formula	symmetry	theory	upper edge divided by lower edge of the lowest-frequency gap in the phonon spectrum computed with a machine-learning force field (1 without a gap)	EZP (ML potential) [meV atom⁻¹]	S_vib (298 K, MLIP) [J/(mol K)]
Sn2WO7	P21, no. 4	PET-MAD, harmonic, on a structure that the potential relaxed and DFT didn't	1.03	71.8	183